Computed values

* ZnFr2F5 [P4/mmm]: r²SCAN unit cell volume (Z = 1) 181.3 Å³
* Cu2BaSiTe3Se [Cm]: r²SCAN unit cell volume 452.4 Å³, number of formula units Z 2
* InPt3Sc2 [P-3m1]: r²SCAN unit cell volume 106.0 Å³, number of formula units Z 1
* B2 NiMn [Pm-3m]: WC unit cell volume (Z = 1) 23.85 Å³, volume per atom 11.92 Å³
* AlK2Si [P4/nmm]: r²SCAN unit cell volume (8 atoms) 317.9 Å³
* Hg2TeS [I-42d]: r2SCAN+rVV10 unit cell volume 477.6 Å³, number of formula units Z 4
* KNa5V2O2S6 [P21/m]: HSE unit cell volume (32 atoms) 718.7 Å³
* Cd3Zn2Se5 [Imm2]: r²SCAN unit cell volume 521.9 Å³, number of formula units Z 2
* Nb3AlC2N2 [P3m1]: SG4 unit cell volume (Z = 1) 101.7 Å³, volume per atom 12.71 Å³
* zinc-blende InN: r2SCAN+D4 unit cell volume (8 atoms) 124.4 Å³
* Cs2KIn2I5 [C2/m]: PET-MAD-S 1.6 (machine-learned potential) unit cell volume 969.4 Å³, number of formula units Z 2, volume per atom 48.47 Å³
* Ga4Ni4YLaMg2 [C2/m]: PET-OMat-S (machine-learned potential) unit cell volume (Z = 2) 420.9 Å³, volume per atom 17.54 Å³